Simulation summary

Compound  Space group  Method  Result
tetragonal Ca2MgAg4Zn3  P-4m2  hybrid DFT (HSE06)  volume of the conventional unit cell (10 atoms) 215.4 Å³; volume per atom 21.54 Å³
tetragonal MgSnSb2  P-4m2  r2SCAN+rVV10  volume of the conventional unit cell (Z = 1) 136.9 Å³